DFT results

formula, space group, system, functional, calculated band gap [eV]
BaBO3, P1, at 4.5 GPa, GW (G0W0@HSE06), 6.03